Task: estimate the r²SCAN result for GdY2Mg3Pd2Ag [#38].
Answer: magnetic moment 0.00 μB/atom

Task: estimate the r²SCAN result for HfTi3Fe2 intermetallic [#123].
Answer: magnetic moment 0.06 μB/atom

Q: What does GGA-PBEsol give for ZrZn2Si [P4/mmm]?
A: The elastic constant C13 is 76.05 GPa, the elastic constant C33 is 185.7 GPa, the elastic constant C44 is 77.37 GPa, the Drude plasma energy (mean over directions) is 5.908 eV, the Drude plasma energy (in the basal plane) is 6.197 eV and the Drude plasma energy (along c) is 5.284 eV.

Task: estimate the r²SCAN result for Ac3Si6N11 [#113].
Answer: formation energy -1.48 eV/atom

Task: estimate the r²SCAN+U result for MnFeSiO4 [Pnma].
Answer: distance to the next valence band of its spin 0.00 eV

Task: estimate the GGA-PBEsol result for Cr3PtN [Pm-3m] (remark: not the ground state; doubtful).
Answer: computed band gap 0.00 eV

Q: What does r²SCAN+SOC give for Ta3V2CN4 [#156]?
A: The formation energy is -1.09 eV/atom.

Task: estimate the r²SCAN+rVV10 result for Au3SbS3 [#161].
Answer: formation energy -0.15 eV/atom